Formula	Symmetry	Case	Theory	Remark	Result
L12 TaRh₃	Pm3̄m, No. 221	-2.4% uniaxial deformation along [001]	LDA	-	min. optical phonon freq. at Γ (imag. as negative) 132.3 1/cm
Ba6PtCu	R-3	-	r²SCAN	-	relative change in magnetic moment per unit volumetric strain, (dM/M)/(dV/V) -0.15; K 12.4 GPa
TlV(SO₄)₂	R3̄, No. 148	-	r2SCAN + spin-orbit coupling	-	spin magnetization μ₀M 0.14 T
Sc₃PS₂	Immm, No. 71	-	r²SCAN	-	elastic shear modulus 66.5 GPa; Young's modulus 164 GPa; Poisson's ratio 0.23; volumetric mass density 3.52 g/cc; K 103 GPa; A^U 0.56
TaMo₅	Cmmm, No. 65	-	PET-OMAD-S (machine-learned potential)	-	cell volume per atom 15.7 Å3/atom
C-type Dy₂O₃	-	boron dopant on a dysprosium site, on the 8a site, fractional coordinates 0, 0, 0	r2SCAN with HSE06 band edges	4f levels left out	transition level ε(+/0) measured from the VBM 1.33 eV; transition level ε(+/0) measured down from the CBM 4.16 eV; transition level ε(0/−) measured from the VBM 5.04 eV; transition level ε(0/−) measured down from the CBM 0.45 eV
PrPdSn(101)	Pnma, No. 62	-	RPBE	-	RPBE ΔE_ads(*N) -0.04 eV
Cs₃Sm₂TbTe₆	C2/m, No. 12	-	r2SCAN+rVV10	-	E_f -1.68 eV atom⁻¹